Calculated properties

At the DFT (r2SCAN) level, Hf₂Se₃ in C2/c shows a unit-cell volume of 447.5 Å³ and a number of atoms in the cell of 20.
According to DFT (LDA), Pt5Sn in P-62m has a unit-cell volume (6 atoms) of 93.40 Å³ and a volume per atom of 15.57 Å³.